With DFT (r2SCAN), we obtain for the (101) surface plane of tetragonal Ta₂Co₂AlSb (I4̄2d) (terminated by a half layer of Co over TaSb, Co and TaAl) a tensile surface stress averaged over directions of 2.9 N/m.

Calculations on the (100) surface plane of tetragonal La₄AsS₃ (I4/mmm) (terminated by La₄AsS₃ over La₄AsS₃) with r2SCAN+rVV10 yield a tensile surface stress averaged over directions of 1.1 N/m.

Calculations on the (010) surface plane of orthorhombic Ti₄InN (Cmcm) (terminated by a half layer of Ti over TiInN) with DFT (r2SCAN) yield a tensile surface stress averaged over directions of 1.0 N/m.

With DFT (r2SCAN), we obtain for the (001) surface plane of orthorhombic YNiSn (Pnma) (terminated by Y over NiSn) a tensile surface stress averaged over directions of 2.0 N/m.

Calculations on the (100) surface plane of tetragonal CaIr₂ZnSi (P4/nmm) (terminated by CaIr₂ZnSi over CaIr₂ZnSi) with DFT (r2SCAN) yield a tensile surface stress averaged over directions of 1.0 N/m.

With DFT (r2SCAN), we obtain for the (10-10) surface of LaSeF (P63/mmc) (ending in F (out of LaF) over La (out of LaF) and 2 Se) a tensile surface stress averaged over directions of 2.2 N/m.

With DFT (r2SCAN), we obtain for the (101̄0) surface plane of trigonal BaScPd₂Ga₂ (P3̄m1) (terminated by PdGa over BaSc) a tensile surface stress averaged over directions of -0.3 N/m.

With DFT (r2SCAN), we obtain for the (001) surface of Ba2Cu2CrF12 (P-1) (ending in F over F) a tensile surface stress averaged over directions of 0.9 N/m.

With r2SCAN+rVV10, we obtain for the (131) surface plane of monoclinic Ca₆Se₅S (C2/m) (terminated by Ca₆Se₅S over Ca₆Se₅S) a tensile surface stress averaged over directions of 1.0 N/m.

With DFT (r2SCAN), we obtain for the (100) surface plane of monoclinic Sr₂PtIrO₆ (C2/m) (terminated by Sr over O) a tensile surface stress averaged over directions of -0.2 N/m.

With DFT (r2SCAN), we obtain for the (103) surface plane of tetragonal TlCu₆S₄ (I4/mmm) (terminated by a half layer of Tl over Cu) a tensile surface stress averaged over directions of -0.2 N/m.

Calculations on the (001) surface plane of orthorhombic Sc₂Mo₃Ge₄ (Pnma) (terminated by a half layer of Mo over 2 Ge, Ge, Mo₂Ge, 2 Sc, 2 Sc, Mo₂Ge, Ge, 2 Ge, 2 Mo and 2 Ge) with DFT (r2SCAN) yield a tensile surface stress averaged over directions of 1.7 N/m.

Calculations on the (110) surface plane of tetragonal NdFe₄Al₈ (I4/mmm) (terminated by a half layer of NdFe₂ over 2 Al) with DFT (r2SCAN) yield a tensile surface stress averaged over directions of 0.7 N/m.

With DFT (r2SCAN), we obtain for the (112̄0) surface plane of rhombohedral HgGa₄As₄S (R3m) (terminated by HgGa₄As₄S over HgGa₄As₄S) a tensile surface stress averaged over directions of 0.5 N/m.

With DFT (r2SCAN), we obtain for the (100) surface plane of L21 YAu₂In (terminated by a half layer of Au over YIn) a tensile surface stress averaged over directions of 0.6 N/m.

With DFT (r2SCAN), we obtain for the (131) surface plane of monoclinic Sc₆Se₂S₃ (C2/m) (terminated by Sc₆Se₂S₃ over Sc₆Se₂S₃) a tensile surface stress averaged over directions of 2.0 N/m.

With DFT (r2SCAN), we obtain for the (100) surface plane of tetragonal TiTaGe₂Sb₂ (P4mm) (terminated by a half layer of TiGeSb over TaGeSb) a tensile surface stress averaged over directions of 1.4 N/m.

Calculations on the (100) surface of Al8Si (I4/mmm) (ending in half a plane of Al2Si over 3 Al) with DFT (r2SCAN) yield a tensile surface stress averaged over directions of 0.8 N/m.

With DFT (r2SCAN), we obtain for the (110) surface of Mg2C3 (Pnnm) (ending in Mg over C) a tensile surface stress averaged over directions of 0.2 N/m.

Calculations on the (001) surface plane of orthorhombic Zr₄AlC₂ (Cmcm) (terminated by a half layer of ZrAl over Zr) with DFT (r2SCAN) yield a tensile surface stress averaged over directions of 4.3 N/m.

Calculations on the (110) surface plane of bismuth iridate pyrochlore (terminated by a half layer of BiIr over 2 O) with DFT (r2SCAN) yield a tensile surface stress averaged over directions of -0.9 N/m.

Calculations on the (110) surface of UV2Al20 (Fd-3m) (ending in half a plane of VAl over 2 Al) with DFT (r2SCAN) yield a tensile surface stress averaged over directions of 2.2 N/m.

With DFT (r2SCAN), we obtain for the (101̄4) surface plane of rhombohedral LiErSe₂ (R3̄m) (terminated by LiErSe₂ over LiErSe₂) (remark: 4f levels left out) a tensile surface stress averaged over directions of 0.7 N/m.

Calculations on the (110) surface plane of orthorhombic silver metagermanate (Cmc2₁) (terminated by Ag over O) with DFT (r2SCAN) yield a tensile surface stress averaged over directions of -0.5 N/m.

Calculations on the (100) surface plane of L10 CuAu (P4/mmm) (terminated by a half layer of Au over Cu) with DFT (r2SCAN) yield a tensile surface stress averaged over directions of 2.3 N/m.

Calculations on the (011̄2) surface plane of trigonal NiIr₂F₉ (P321) (terminated by IrF₃ over F) with DFT (r2SCAN) yield a tensile surface stress averaged over directions of -1.2 N/m.

Calculations on the (001) surface plane of tetragonal PrSbTe (P4/nmm) (terminated by Te over Pr) with r2SCAN+rVV10 yield a tensile surface stress averaged over directions of 1.8 N/m.

With DFT (r2SCAN), we obtain for the (101̄0) surface plane of hexagonal MgGa₂ (P6₃/mmc) (terminated by a half layer of Mg over Ga) a tensile surface stress averaged over directions of 2.3 N/m.

Calculations on the (10-11) surface of Mg3Sb2 (P-3m1) (ending in Mg over Sb) with r2SCAN+rVV10 yield a tensile surface stress averaged over directions of 0.7 N/m.

With DFT (r2SCAN), we obtain for the (001) surface plane of orthorhombic mercury(II) hydroxide fluoride (P2₁2₁2₁) (terminated by OHF over Hg) a tensile surface stress averaged over directions of 0.8 N/m.

Calculations on the (001) surface plane of monoclinic BiTeSe (C2/m) (terminated by BiTe over Se) with r2SCAN+rVV10 yield a tensile surface stress averaged over directions of 0.8 N/m.

Calculations on the (100) surface of Ag8In (I4/mmm) (ending in half a plane of Ag2In over 3 Ag) with DFT (r2SCAN) yield a tensile surface stress averaged over directions of 1.1 N/m.